Mg4S3Te (Pm) by DFT (PBEsol) → unit cell volume 397.0 Å³, number of atoms in the cell 16, volume per atom 24.81 Å³
half-Heusler ZnLiAs by DFT-LDA → unit cell volume 196.2 Å³, number of formula units Z 4